First-principles data

Formula, Symmetry, Theory, Remark, Net magnetic moment [μB per atom]
KTaF6 (potassium hexafluorotantalate(V)), "P312, no. 149", r²SCAN0, -, 0.00
InZr6Sc, "P-6m2, no. 187", r²SCAN, -, 0.00
ScICl4, "C2/m, no. 12", r²SCAN+rVV10, -, 0.00
Pt4Pd3Rh3H2, "P-4m2, no. 115", r²SCAN, the magnetic order is undecided, 0.07
BaTa2O3(AsO4)2, R-3m, r²SCAN, -, 0.00
Pt5Ti3, "Ibam, no. 72", GGA-PBE, -, 0.00
Na2InSb, Fm-3m, r²SCAN+rVV10, -, 0.00
VMnB, Pnma, r²SCAN, -, 0.39
CdPbI4, "C2/m, no. 12", r²SCAN+rVV10, -, 0.00
TlAlF4, P2/c, r²SCAN, -, 0.00
VHgNaO4, "Cmcm, no. 63", r²SCAN, -, 0.00
Bi2Cd2Ba2Te, "R-3m, no. 166", GGA-PBE, -, 0.00